- CaAgSn (space group #187): r2SCAN formation energy per atom -0.56 eV atom⁻¹
- VRh₄Zn₃ (space group #47): r2SCAN magnon band width 233 meV
- delafossite CuAlO2 (space group R-3m), interstitial Al, in the growth that favours it most: r2SCAN with HSE06 band edges (remark: further charges may be stable) E_form at the VBM (q = +3) 4.82 eV, E_form at the VBM (q = +2) 5.54 eV, E_form at the VBM (q = +1) 7.24 eV
- CoPt₆Zn (space group #123): r2SCAN main component V_zz of the EFG tensor at Co -3.30 ×10²¹ V/m², Co quadrupolar asymmetry parameter η_Q 0.00, Co quadrupolar coupling constant C_Q (absolute value) 33.5 MHz, highest zero-field quadrupole resonance frequency of the Co nuclei 7.18 MHz, main component V_zz of the EFG tensor at Zn 0.33 ×10²¹ V/m², Zn quadrupolar asymmetry parameter η_Q 0.00
- holmium (space group #166): r2SCAN (remark: 4f moments left out) normalized volume derivative of the magnetic moment, (V/M)(dM/dV) 0.85, modulus of hydrostatic compression 42.8 GPa [experimental value: Ho (P63/mmc): bulk modulus 40 GPa]
- WRu₂Ag (space group #40): PBEsol lowest Γ-point phonon frequency excluding acoustic modes (imaginary reported as negative) 69.99 1/cm, e-ph coupling constant 0.504, average distance an electron travels between collisions at 300 K 3.541 nm
- Ba₃BiAs₄ (space group #71): r2SCAN+rVV10 shear modulus 20.1 GPa, Young's modulus 52.0 GPa, Poisson ratio 0.30, mass per unit volume 5.74 g/cm3, modulus of hydrostatic compression 41.5 GPa, universal anisotropy 0.50
- Cu₂₁W₁₁Se₂S₄₂ (space group #5): r2SCAN average volume per atom 22.6 Å3/atom
- W₃Ru₃Ir₂ (space group #47): r2SCAN shear modulus 186 GPa, Young's modulus 472 GPa, Poisson ratio 0.27, mass per unit volume 17.7 g/cm3, modulus of hydrostatic compression 346 GPa, universal anisotropy 0.56
- La₂Au₆Ga (space group #164): r2SCAN main component V_zz of the EFG tensor at La -3.72 ×10²¹ V/m², La quadrupolar asymmetry parameter η_Q 0.00, La quadrupolar coupling constant C_Q (absolute value) 18.5 MHz, highest zero-field quadrupole resonance frequency of the La nuclei 3.97 MHz, main component V_zz of the EFG tensor at Ga 1.29 ×10²¹ V/m², Ga quadrupolar asymmetry parameter η_Q 0.00
- TmAgSe2 (space group P212121): r2SCAN bulk modulus 60 GPa
- Ca₂MgPt₇P₃ (space group #119): r2SCAN partial DOS of Ca 3d states at E_F per eV and Ca atom 0.14, partial DOS of Pt 5d states at E_F per eV and Pt atom 0.24, partial DOS of P 3p states at E_F per eV and P atom 0.30